Calculated properties

formula  space group  theory  bulk modulus [GPa]
GaCu7  Fm-3m, cubic  PBEsol  160